DFT results

orthorhombic YFeAl4 (Pmma, #51), (001) surface, t_film = 6.7 Å by PBEsol+DMFT => Sommerfeld parameter γ 11.622 mJ/(mol K²)
Ag2Pt3Se8 (C2/m) by r2SCAN meta-GGA => distance to the convex hull 87 meV/atom, atomisation energy per atom 3.57 eV per atom, total density of states (TDOS) at E_F 0.44 per eV per atom, γ_bare 13.4 mJ/(mol K²), crystallographic density D_x 7.99 g/cc, formation energy per atom including spin-orbit coupling -0.261 eV per atom
tetragonal NiPd2Cu (P4/mmm, #123) by r2SCAN meta-GGA => distance to the convex hull 31 meV/atom, atomisation energy per atom 4.23 eV per atom, total density of states (TDOS) at E_F 0.79 per eV per atom, γ_bare 7.48 mJ/(mol K²), crystallographic density D_x 10.61 g/cc
hexagonal TiPtAl (P63/mmc, #194) by PBEsol+DMFT => Sommerfeld parameter γ 6.066 mJ/(mol K²)
tetragonal La2MgAu4Sn3 (P-4m2, #115) by r2SCAN meta-GGA => distance to the convex hull 15 meV/atom, atomisation energy per atom 4.03 eV per atom, total density of states (TDOS) at E_F 0.34 per eV per atom, γ_bare 8.1 mJ/(mol K²), crystallographic density D_x 10.05 g/cc, formation energy per atom including spin-orbit coupling -0.745 eV per atom
orthorhombic MgCo6As3P (Amm2, #38) by r2SCAN meta-GGA => distance to the convex hull 78 meV/atom, atomisation energy per atom 4.08 eV per atom, total density of states (TDOS) at E_F 0.34 per eV per atom, γ_bare 8.7 mJ/(mol K²), crystallographic density D_x 7.68 g/cc
triclinic TlCeH2Br8 (P-1, #2) by r2SCAN+rVV10 => distance to the convex hull 74 meV/atom, atomisation energy per atom 2.87 eV per atom, total density of states (TDOS) at E_F 0.38 per eV per atom, γ_bare 10.8 mJ/(mol K²), crystallographic density D_x 4.44 g/cc, formation energy per atom including spin-orbit coupling -0.926 eV per atom
cubic Nb4Co2C (Fd-3m, #227) by r2SCAN meta-GGA => heat capacity C_v at 50 K 30.8 J/(mol K), heat capacity C_v at 100 K 88.9 J/(mol K), heat capacity C_v at 200 K 135.8 J/(mol K), heat capacity C_v at 298 K 152.6 J/(mol K), heat capacity C_v at 600 K 168.0 J/(mol K), heat capacity C_v at 1000 K 172.2 J/(mol K)
monoclinic Li2MnUTe4 (P2/m, #10) by r2SCAN+rVV10 => distance to the convex hull 48 meV/atom, atomisation energy per atom 3.77 eV per atom, total density of states (TDOS) at E_F 0.23 per eV per atom, γ_bare 4.40 mJ/(mol K²), crystallographic density D_x 6.29 g/cc, formation energy per atom including spin-orbit coupling -0.922 eV per atom
monoclinic FeCo3P4 (Pm, #6) by r2SCAN meta-GGA => distance to the convex hull 0.0 meV/atom, atomisation energy per atom 4.54 eV per atom, total density of states (TDOS) at E_F 0.34 per eV per atom, γ_bare 6.40 mJ/(mol K²), crystallographic density D_x 6.61 g/cc
FrAu (Cmcm) by r2SCAN meta-GGA => distance to the convex hull 0.0 meV/atom, total density of states (TDOS) at E_F 0.014 per eV per atom, γ_bare 0.06 mJ/(mol K²), crystallographic density D_x 8.40 g/cc, formation energy per atom including spin-orbit coupling -0.288 eV per atom
monoclinic ZrNF (P21/c, #14) by r2SCAN meta-GGA => heat capacity C_v at 50 K 7.2 J/(mol K), heat capacity C_v at 100 K 24.0 J/(mol K), heat capacity C_v at 200 K 46.8 J/(mol K), heat capacity C_v at 298 K 57.9 J/(mol K), heat capacity C_v at 600 K 69.6 J/(mol K), heat capacity C_v at 1000 K 72.9 J/(mol K)
Sr2Pt4ZnSn3 (P-4m2) by r2SCAN meta-GGA => distance to the convex hull 20 meV/atom, atomisation energy per atom 4.58 eV per atom, total density of states (TDOS) at E_F 0.48 per eV per atom, γ_bare 11.3 mJ/(mol K²), crystallographic density D_x 10.18 g/cc, formation energy per atom including spin-orbit coupling -0.790 eV per atom
K3AgCu2Br8 (P-3m1) by r2SCAN+rVV10 => distance to the convex hull 61 meV/atom, atomisation energy per atom 2.89 eV per atom, total density of states (TDOS) at E_F 0.35 per eV per atom, γ_bare 11.5 mJ/(mol K²), crystallographic density D_x 3.88 g/cc
YVB4 (P6/mmm) by PET-OMAD-S (machine-learned potential) => S_298.15 75.00 J/(mol K)
tetragonal La3Y4Ag (P4/mmm, #123) by r2SCAN meta-GGA => distance to the convex hull 19 meV/atom, atomisation energy per atom 3.96 eV per atom, total density of states (TDOS) at E_F 0.75 per eV per atom, γ_bare 14.08 mJ/(mol K²), crystallographic density D_x 5.61 g/cc